First-principles data

HSE06 + SOC gives Sr2AuAs (Fm-3m) an intrinsic Seebeck coefficient at 600 K with DOS scattering of 126 μV/K and an intrinsic Seebeck coefficient at 900 K with DOS scattering of 87 μV/K.
HSE06 + SOC gives Ag3PSe4 (I-42m) an intrinsic Seebeck coefficient at 900 K with DOS scattering of -654 μV/K.
HSE06 + SOC gives In3AsSe3 (Pmn2_1) an intrinsic Seebeck coefficient at 600 K with DOS scattering of -825 μV/K and an intrinsic Seebeck coefficient at 900 K with DOS scattering of -543 μV/K.
r2SCAN + SOC gives SiAsSe3 (R-3) an intrinsic Seebeck coefficient at 900 K with DOS scattering of 503 μV/K.